Calculated properties

compound; symmetry; case; theory; remark; result
AgCu(BF4)2; #164; positive charge carriers (holes); r²SCAN+SOC; "The undoped crystal's own electrons and holes change the coefficient by 10 μV/K or more up to 10¹⁹ per cm³ at 600 K and up to 10²⁰ at 900 K, and the second set's often at heavier doping and lower temperature too. Those values, of which some even have their sign reversed, hang on the gap, and on giving electrons and holes the same relaxation time. r2SCAN usually makes a gap too narrow. HSE06 gives these bands a gap of 3.28 eV; The holes are so heavy that they may hop rather than move in bands, which the calculation assumes"; "thermopower at 300 K for a doping level of 1e+18 cm⁻³ 861 μV K⁻¹; thermopower at 300 K for a doping level of 1e+19 cm⁻³ 662 μV K⁻¹; thermopower at 300 K for a doping level of 1e+20 cm⁻³ 464 μV K⁻¹; thermopower at 300 K for a doping level of 1e+21 cm⁻³ 262 μV K⁻¹"
ZnIn2SnO6; #146; -; r²SCAN; -; "Sn 5s PDOS per atom integrated over occupied states 0.6; DOS-weighted average of E − E_VBM over occupied Sn 5s states -6.05 eV; Sn 5p PDOS per atom integrated over occupied states 0.9; DOS-weighted average of E − E_VBM over occupied Sn 5p states -3.47 eV; O 2p PDOS per atom integrated over occupied states 5.0; DOS-weighted average of E − E_VBM over occupied O 2p states -2.08 eV"
SrAgSeCl; P4/nmm; -; r²SCAN; without LO-TO splitting; ω_max(Γ) 259 cm-1
RhPtAs; #216; -; PBEsol+DMFT; -; "max. long-lived d moment (PM state) 0.097 μB; largest instantaneous d-shell magnetic moment 1.187 μB; m*/m_band 1.079"
ScZnRhO4; #74; +0.75% equibiaxial strain in (100); r²SCAN; doubtful; "mean high-frequency relative permittivity 5.411; zero-frequency electronic refractive index (directional average) 2.326"
wurtzite-stannite CZGS; #31; -; r²SCAN; -; E_form -0.6 eV per atom
BiInS2; #166; -; r²SCAN+rVV10; -; worst-axis resistivity scaling figure of merit ρ_0 × λ 970 ×10⁻¹⁶ Ω m²
non-crystalline Ga26Sb20Te54; -; -; r²SCAN+rVV10; "a learned potential made the glass; this method failed its lab check; its conductivities tend to be low"; "k_AF (T = 100 K) 0.137 W/m·K; k_AF (T = 150 K) 0.143 W/m·K; k_AF (T = 200 K) 0.145 W/m·K; k_AF (T = 250 K) 0.146 W/m·K; k_AF (T = 400 K) 0.148 W/m·K; k_AF (T = 500 K) 0.148 W/m·K"
TaNi4; #87; -; r²SCAN; -; "rigidity modulus 80.9 GPa; elastic modulus 218 GPa; ν 0.35; density 11.8 g/cm³; K 236 GPa; universal elastic anisotropy index 1.4"
carbon dioxide (CO2); #225; -; N12-SX; -; "DOS within ~0.2 eV of E_F 0.412 states/eV per atom; ⟨v_F⟩ 4.261 10⁵ m/s"
AgInGeSe4(114); #82; -; r²SCAN; -; γ_surf 0.5 J m⁻²
Rb3TlNp2S6; C2/m; -; r²SCAN+rVV10 shifted to the HSE06 gap; -; "calculated E_onset − E_g 0.20 eV; direct absorption onset at α = 10 μm⁻¹ 3.00 eV; absorption coefficient at 589 nm from direct transitions 3.9 per μm; ideal solar conversion efficiency of a 0.5 micron thick PV cell without phonon-assisted absorption 25.8 %"